Computed values

| formula | space group | functional | calculated band gap [eV] | experiment |
|---|---|---|---|---|
| LaKGeS₄ | P2₁, No. 4 | HSE06 | 3.44 | band gap 3.4 eV (monoclinic) |